r2SCAN gives Y2Pt3PdSi2 in #156 a resistivity from phonons at 300 K (in the basal plane) of 16.10 μΩ cm, a resistivity from phonons at 300 K (along c) of 58.29 μΩ cm, an electron-phonon coupling constant λ of 0.412 and an electrons' mean free path at 300 K of 7.431 nm.
r2SCAN predicts that Pt2Zn2Ga in #164 has a resistivity from phonons at 300 K (in the basal plane) of 11.88 μΩ cm, a resistivity from phonons at 300 K (along c) of 18.33 μΩ cm, an electron-phonon coupling constant λ of 0.555 and an electrons' mean free path at 300 K of 7.600 nm.